Calculated properties

[DFT (r2SCAN)] ZrRh (Pnma): energy of formation = -0.87 eV/atom
[r²SCAN+rVV10] AuSb3 (R-3m): energy of formation = 0.00 eV/atom
[DFT (r2SCAN)] ScTaC2 (R-3m): energy of formation = -0.83 eV/atom
[DFT (r2SCAN)] Cs3NaOs2O8 (P-3m1): energy of formation = -1.50 eV/atom
[DFT (r2SCAN)] Pd3Au2Sn2 (R-3m): energy of formation = -0.31 eV/atom
[DFT (r2SCAN)] TiPtCu (I4mm): energy of formation = -0.68 eV/atom
[DFT (r2SCAN)] BaMg2In2 (I4/mmm): energy of formation = -0.42 eV/atom
[r²SCAN+rVV10] KLaGeS4 (P2_1): energy of formation = -1.53 eV/atom
[rVV10] Zr2Al3Ni (R-3m): energy of formation = -0.59 eV/atom
[DFT (r2SCAN)] SrBi2PuO8 (Cmmm): energy of formation = -1.94 eV/atom
[DFT (PBE)] α-MoO3 (Pnma) (remark: it relaxed far from the starting structure): energy of formation = -1.91 eV/atom; vs experiment: formation enthalpy -745 kJ/mol (orthorhombic, 298 K)
[AM05] MgCd2ZnTe4 (P-42m): energy of formation = -0.41 eV/atom